We ran r2SCAN with HSE06 band edges on a Sn-for-In substitution in In2O7Ti2 [C2/m, monoclinic] (at the chemical potential limit most favorable to the defect) (remark: further charges may be stable) and found that its formation energy at the VBM for charge state +1 is -3.08 eV and its formation energy at the VBM for charge state -1 is 4.97 eV. When MgPd6In8 [R-3] is calculated with r2SCAN, the σ_abs/V for a small spherical nanoparticle in water at λ = 400–700 nm is 17 μm²/μm³ and the σ_abs/V for a small spherical nanoparticle in water at λ = 700–1350 nm is 7.3 μm²/μm³. We ran r2SCAN on Ba4Ca5Sr [P4/mmm, tetragonal] and found that its number of 5p electrons per barium atom in filled states is 6.0 and its band center ε_5p − EF of occupied Ba states is -14.43 eV. When V2MoO8 [Cmm2] is calculated with r2SCAN+rVV10, the theoretical band gap is 1.16 eV. We ran r2SCAN on MnPtSb [F-43m, cubic] and found that its orbital-resolved DOS at EF for Mn 3d (eV⁻¹ per Mn atom) is 0.21, its orbital-resolved DOS at EF for Pt 5d (eV⁻¹ per Pt atom) is 0.18, its orbital-resolved DOS at EF for Sb 5s (eV⁻¹ per Sb atom) is 0.044 and its orbital-resolved DOS at EF for Sb 5p (eV⁻¹ per Sb atom) is 0.33. We ran r2SCAN+rVV10 with HSE06 band edges on a NaRhO2(0001)/hexagonal MoTe2(0001) stack and found that its valence-band edge of NaRhO2 above that of MoTe2 is -0.229 eV and its conduction-band edge of NaRhO2 above that of MoTe2 is 1.81 eV. When SiTi [Cmcm, orthorhombic] is calculated with PBEsol, the electronic density of states near the Fermi level (within about 0.2 eV) is 0.380 states/eV per atom and the ⟨vF⟩ is 3.352 10⁵ m/s. When Ga on V's site in GaVO4 [C2/m] is calculated with r2SCAN with HSE06 band edges (remark: further charges may be stable), the unpaired electron count at charge 0 is 2, the unpaired electron count at charge -1 is 1 and the unpaired electron count at charge -2 is 0.00. We ran r2SCAN on Ca3Si4Sr2 [P2_1/c, monoclinic] and found that its heat of formation is -0.54 eV per atom. When a N-for-S substitution in IrPS [P2_13, cubic] (at the chemical potential limit most favorable to the defect) is calculated with r2SCAN with HSE06 band edges, the formation energy at the VBM for charge state +1 is 3.39 eV, the formation energy at the VBM for charge state 0 is 2.89 eV and the formation energy at the VBM for charge state -1 is 3.56 eV. When a Zn vacancy defect in CsTe3TmZn [Cmcm, orthorhombic] is calculated with r2SCAN+rVV10 with HSE06 band edges (remark: further charges may be stable), the PL band width W(300 K) for electron capture by the -1 state is 0.37 eV. When Sr3Ga3Ge2SbO14 [P321] is calculated with r2SCAN, the bulk modulus divided by modulus of rigidity is 2.29, the speed of sound (longitudinal) is 5.74 km s⁻¹, the shear wave velocity is 3.02 km s⁻¹, the Debye sound velocity vD is 3.38 km s⁻¹, the θD is 421 K and the theoretical minimum κL is 1.2 W/m·K. When LaPtSi [I4_1md, tetragonal] ((001) plane strained biaxially by -1.5%) is calculated with vdW-DF-cx, the electronic density of states near the Fermi level (within about 0.2 eV) is 0.626 states/eV per atom and the mean biaxial stress (tension positive) is -2.300 GPa. When F5RuTl [C2/c, monoclinic] is calculated with r2SCAN shifted to the HSE06 gap, the theoretical absorption onset energy minus bandgap is 0.04 eV, the lowest photon energy with direct absorption coefficient α_dir ≥ 10 μm⁻¹ is 3.42 eV, the α at 589 nm (direct transitions only) is 0.00 per μm and the photovoltaic efficiency limit of a 0.5 μm film from direct optical transitions is 9.8 %. We ran r2SCAN on an O4SbSc(0 1 0) slab [Cmmm, orthorhombic] and found that its E_vac − E_VBM is 7.72 eV. We ran r2SCAN+rVV10 on Fe2S3Ta [P2_1/m, monoclinic] and found that its magnetic moment on the tantalum atom is -0.31 μB. When Mn3Rh [I4/mmm] is calculated with r2SCAN, the magnetization is 0.041 T and the spin polarization P at the Fermi energy is 7 %. We ran r2SCAN+rVV10 with HSE06 band edges on a F-for-S substitution in S4SnSr2 [Ama2, orthorhombic] (Wyckoff site 4b, x = 0.25, y = 0.07, z = 0.81, growth conditions minimizing the defect formation energy) and found that its formation energy at the VBM for charge state +1 is -0.78 eV, its formation energy at the VBM for charge state 0 is 1.61 eV and its formation energy at the VBM for charge state -1 is 3.60 eV. When Se in place of Ge or Si at the interface of CoSi2(001) on Si0.5Ge0.5(001) (1.62×10¹⁴ per cm²) is calculated with r2SCAN (remark: the contact is strongly strained; a lone dopant may differ; an idealized interface; this method failed its lab check), the relative energy (Si site in bulk-like Si0.5Ge0.5 vs. main interface site) is 1.50 eV, the relative energy (Ge site in bulk-like Si0.5Ge0.5 vs. main interface site) is 1.36 eV, the energy change on moving the impurity from the main interface site to the Si site in the 7th atomic layer of Si0.5Ge0.5 is 1.46 eV, the site energy for Si-site substitution in the third atomic plane of Si0.5Ge0.5 (referenced to the main interfacial site) is 1.04 eV, the energy difference ΔE for Ge-site substitution in the first Si0.5Ge0.5 atomic layer, measured from the main interface site is 0.36 eV and the energy difference ΔE for Si-site substitution in the first CoSi2 atomic layer, measured from the main interface site is 0.00 eV. We ran r2SCAN+rVV10 on amorphous Sn–In–Zn–O (19.6 at.% Sn, 12.9 at.% In, 4.4 at.% Zn and 63 at.% O) (remark: a learned potential made the glass) and found that its electronic dielectric constant is 4.41 and its static dielectric constant ε0 is 15.3. When NiGaP [F-43m] (on the lattice of NiAlP) is calculated with MS2, the electronic density of states near the Fermi level (within about 0.2 eV) is 0.268 states/eV per atom, the ⟨vF⟩ is 5.859 10⁵ m/s and the maximum spin magnetic moment on a single atom is 0.000 μB. We ran r2SCAN+rVV10 on Bi2Sb2Te3Se3 [R3m] and found that its phonon free energy at 50 K is 16 meV atom⁻¹, its phonon free energy at 100 K is 8 meV atom⁻¹, its phonon free energy at 200 K is -23 meV atom⁻¹, its phonon free energy at 298 K is -66 meV atom⁻¹, its phonon free energy at 600 K is -242 meV atom⁻¹ and its phonon free energy at 1000 K is -536 meV atom⁻¹. When an Al3As3InSb(0 1 0) slab [Cm, monoclinic] (film thickness 10.4 Å) is calculated with HSE06, the surface energy per unit area is 0.66 J/m^2. When Mg2Ir2Ge3 [C2/m] is calculated with r2SCAN, the σ_abs/V for a small spherical nanoparticle in water at λ = 400–700 nm is 15 μm²/μm³ and the σ_abs/V for a small spherical nanoparticle in water at λ = 700–1350 nm is 7.0 μm²/μm³.